Q: What does r²SCAN+rVV10 give for Ru2AsP (P2_1/m, No. 11)?
A: The cell volume V (8 atoms) is 113.8 Å³.

Task: estimate the DFT-PBE result for LiB6 (Cmmm).
Answer: unit cell volume (Z = 4) 208.0 Å³

Task: estimate the DFT (r2SCAN) result for SrTh2N3 (P-3m1).
Answer: unit cell volume (6 atoms) 107.5 Å³

Task: estimate the DFT (r2SCAN) result for calcium thiogallate (CaGa2S4) (Cccm, No. 66).
Answer: conventional cell volume (28 atoms) 621.0 Å³

Task: estimate the optB88-vdW result for rubidium tin arsenide (Rb2SnAs2) (Ibam, No. 72).
Answer: cell volume (20 atoms) 748.2 Å³

Q: What does r²SCAN+rVV10 give for platinum ditelluride (PtTe2) (P-3m1, No. 164)?
A: The cell volume V (Z = 1) is 75.06 Å³.

Task: estimate the hybrid DFT (HSE06) result for C49 HfSi2 (Cmcm).
Answer: unit cell volume (Z = 4) 194.5 Å³ and volume per atom 16.21 Å³

Q: What does DFT (LDA) give for Pb4Sn4S4Te3Se (I4/mmm, No. 139)?
A: The unit cell volume (32 atoms) is 876.1 Å³.

Task: estimate the vdW-DF-cx result for BaLuP2O8 (P-3m1, No. 164).
Answer: cell volume (Z = 1) 186.7 Å³

Q: What does MACE-MPA-0 (machine-learned potential) give for WMo (R-3m)?
A: The unit cell volume (hexagonal axes) is 98.00 Å³ and the number of atoms in the cell is 6.

Task: estimate the DFT (r2SCAN) result for niobium nickel silicide (Nb3NiSi3) (C2/m, No. 12).
Answer: cell volume V 415.2 Å³ and number of atoms in the cell 28

Task: estimate the DFT-PBEsol result for ZnHgSeTe (R3m, No. 160).
Answer: unit cell volume (hexagonal axes) 340.1 Å³ and number of atoms in the cell 12